compound; symmetry; method; result
beryllium silicon nitride; P3m1; PET-OMat-S (machine-learned potential); cell volume V (4 atoms) 34.24 Å³
SnZn4Te5; R-3m; PET-OMAD-S (machine-learned potential); cell volume V (hexagonal axes, 30 atoms) 722.3 Å³
CaZn2N2; P-3m1; vdW-DF2; cell volume V (Z = 1) 67.25 Å³
NaAlSe2; R3m; PET-OMat-S (machine-learned potential); "cell volume V (hexagonal axes) 260.7 Å³; number of atoms in the cell 12"
Hf3Mo2N3; I4/mmm; r²SCAN; "cell volume V 204.5 Å³; number of formula units Z 2"
SrCO3; P63/m; r²SCAN; cell volume V (10 atoms) 161.7 Å³
Pt4GaSi; P4/mmm; MACE-MPA-0 (machine-learned potential); "cell volume V 97.00 Å³; number of atoms in the cell 6"
HfLu2Au; P4/mmm; HISS; "cell volume V 96.62 Å³; number of atoms in the cell 4"
ZrAuZn4; P6/mmm; r²SCAN; cell volume V (Z = 1) 95.74 Å³
V2RuN; P63/mmc; r²SCAN; "cell volume V 88.96 Å³; number of atoms in the cell 8"
thallium tin trichloride; Pnma; r2SCAN+rVV10; "cell volume V 559.8 Å³; number of atoms in the cell 20; volume per atom 27.99 Å³"
TiP; Fm-3m; HSE; "cell volume V 120.5 Å³; number of formula units Z 4; volume per atom 15.07 Å³"
MgCdCuO3; P3m1; MACE-MPA-0 (machine-learned potential); "cell volume V 161.7 Å³; number of formula units Z 2; volume per atom 13.48 Å³"
Pb2Cl3F; C2; HSE; "cell volume V 336.4 Å³; number of formula units Z 2"
La2YCuO6; P2/m; MS-PBEl; cell volume V (Z = 1) 143.8 Å³
gray As; R-3m; GGA-PBEsol; cell volume V (hexagonal axes, 6 atoms) 125.9 Å³
zinc gallate spinel; -; r²SCAN; cell volume V (Z = 8) 577.9 Å³
MgZn2S3; Pmn21; r²SCAN; "cell volume V 246.7 Å³; number of atoms in the cell 12"
MgFe2Pd9; I4/mmm; EAM (force field); "cell volume V 704.5 Å³; number of atoms in the cell 48"
Sn4SiGe5; Imm2; GFN1-xTB (tight binding); "cell volume V 541.8 Å³; number of formula units Z 2; volume per atom 27.09 Å³"
Lu15MgTi7SbO40; P1; r2SCANh; "cell volume V 884.5 Å³; number of formula units Z 1"
CdI2-type SiS2; P-3m1; PBE+D3; "cell volume V 55.05 Å³; number of atoms in the cell 3; volume per atom 18.35 Å³"
Ag2CdGeS4; I-4; r2SCAN+rVV10; "cell volume V 363.4 Å³; number of atoms in the cell 16; volume per atom 22.71 Å³"
Nb2NiSi2; P4/mbm; LDA; "cell volume V 139.0 Å³; number of formula units Z 2"
LiHfPtIn; F-43m; WC; cell volume V (Z = 4) 268.1 Å³
Ta5Ru; C2/m; r²SCAN; "cell volume V 206.3 Å³; number of atoms in the cell 12"
In2Ga3AlP6; P-4m2; PET-MAD-S 1.6 (machine-learned potential); cell volume V (12 atoms) 264.3 Å³
CuInGa4Te8; P-42m; SG4; "cell volume V 416.2 Å³; number of atoms in the cell 14; volume per atom 29.73 Å³"
In5BAs6; Pm; r²SCAN; "cell volume V 309.1 Å³; number of formula units Z 1"
kyanite (Al2SiO5); P-1; rigid-ion Morse (force field); "cell volume V 290.8 Å³; number of formula units Z 4"
Sc2GaN3; Immm; WC; cell volume V (12 atoms) 129.1 Å³
AlSb; F-43m; GGA-PBE; "cell volume V 241.1 Å³; number of formula units Z 4; volume per atom 30.14 Å³"